DFT results

Task: estimate the DFT (r2SCAN) result for Sn4AuPt3Ba2 (space group No. 115).
Answer: D(E) averaged from about 0.2 eV below to about 0.2 eV above E_F 0.461 states/eV per atom

Q: What does BEEF-vdW give for Mo4NbSi (space group No. 38)?
A: The D(E) averaged from about 0.2 eV below to about 0.2 eV above E_F is 0.855 states/eV per atom.

Q: What does AM05 give for tantalum monoxide (TaO) (space group No. 166)?
A: The D(E) averaged from about 0.2 eV below to about 0.2 eV above E_F is 0.424 states/eV per atom and the ⟨v_F⟩ is 7.854 10⁵ m/s.

Q: What does DFT-PBEsol give for Al2Mn2Ge (space group No. 164)?
A: The D(E) averaged from about 0.2 eV below to about 0.2 eV above E_F is 0.625 states/eV per atom, the degree of spin polarisation around E_F is 18.99 %, the modulus of rigidity (Hill average) is 66.13 GPa, the Hill-averaged Young's modulus is 169.3 GPa, the second-order elastic constant C11 is 230.8 GPa and the second-order elastic constant C12 is 133.2 GPa.

Task: estimate the DFT (r2SCAN) result for CuPdCo4 (space group No. 174) (+1.6% strain along the [11-20] axis, no transverse cell relaxation).
Answer: D(E) averaged from about 0.2 eV below to about 0.2 eV above E_F 0.745 states/eV per atom, degree of spin polarisation around E_F -62.67 % and largest atomic spin magnetic moment 1.971 μB

Q: What does HISS+SOC give for Hf4BN (space group Cmmm)?
A: The D(E) averaged from about 0.2 eV below to about 0.2 eV above E_F is 0.407 states/eV per atom.

Q: What does DFT (r2SCAN) give for Ni5PdAl2 (space group I4/mmm)?
A: The D(E) averaged from about 0.2 eV below to about 0.2 eV above E_F is 0.574 states/eV per atom, the degree of spin polarisation around E_F is -63.69 % and the largest atomic spin magnetic moment is 0.392 μB.

Q: What does DFT-PBEsol give for SnTi3 (space group No. 59) (ε_[001] = +2%, uniaxial)?
A: The D(E) averaged from about 0.2 eV below to about 0.2 eV above E_F is 1.101 states/eV per atom, the strain energy E_s is 3.359 meV per atom and the applied uniaxial stress (σ > 0 for tension) is 3.246 GPa.

Q: What does DFT-PBEsol give for a (10-11) film of BaFe2H6 (about 9 Å thick (on the ordered crystal's own axes), with F for the outermost H)?
A: The D(E) averaged from about 0.2 eV below to about 0.2 eV above E_F is 0.333 states/eV per atom, the degree of spin polarisation around E_F is -57.91 % and the largest atomic spin magnetic moment is 2.574 μB.

Task: estimate the r²SCAN+SOC result for the (1 1 0) face of CuRh8 (space group No. 139) (16.9-Å-thick slab).
Answer: D(E) averaged from about 0.2 eV below to about 0.2 eV above E_F 1.626 states/eV per atom

Task: estimate the DFT-PBEsol result for Rh2LaO6 (space group No. 162) ((10-10)-plane biaxial strain: -2.4%).
Answer: D(E) averaged from about 0.2 eV below to about 0.2 eV above E_F 0.667 states/eV per atom, degree of spin polarisation around E_F -6.26 %, largest atomic spin magnetic moment 0.634 μB, strain energy E_s 7.885 meV per atom and average of the two in-plane principal stresses (tension taken as positive) -3.607 GPa

Q: What does TPSS give for GaPd2La (space group No. 166) (at the lattice parameters of LaNi2Ga)?
A: The D(E) averaged from about 0.2 eV below to about 0.2 eV above E_F is 0.591 states/eV per atom and the ⟨v_F⟩ is 5.049 10⁵ m/s.